First-principles data

1. NbSn2 (Fddd): r2SCAN+rVV10 total spin moment 0.00 μB/formula unit
2. TiMgAc$_{2}$S$_{6}$ (P2$_{1}$/c): r2SCAN+rVV10 total spin moment 0.00 μB/formula unit
3. TiSn2 (Fddd): r²SCAN total spin moment 0.00 μB/formula unit
4. Nb$_{2}$Ni$_{4}$O$_{9}$ (P-3c1): r2SCAN+U total spin moment 0.00 μB/formula unit
5. Li$_{3}$Co$_{2}$P$_{3}$O$_{11}$ (C2): r2SCAN+U total spin moment 0.00 μB/formula unit
6. PdCoRuW (Pmmm): MS-B86bl (remark: another spin order may be lower) total spin moment 1.19 μB/formula unit
7. AlCo$_{3}$ (Fm-3m): PBEsol+SOC total spin moment 3.99 μB/formula unit
8. Mo$_{2}$Te$_{3}$ (P-1): r2SCAN+rVV10 total spin moment 0.00 μB/formula unit
9. K$_{3}$C$_{4}$S (P-3m1): r2SCAN+rVV10 total spin moment 0.00 μB/formula unit
10. La$_{3}$SrSbSe$_{4}$ (C2/c): r²SCAN total spin moment 0.00 μB/formula unit
11. thorium sesquisulfide (Pnma): OFR2 total spin moment 0.00 μB/formula unit
12. Ta3Cl7 (Cmce): r²SCAN total spin moment 0.00 μB/formula unit